AgGaGeS4 (I-4) by r2SCAN+rVV10 => unit cell volume (Z = 2) 310.8 Å³
Tb3Fe5O12 (Ia-3d) by r2SCAN+U => conventional cell volume 1914 Å³, number of formula units Z 8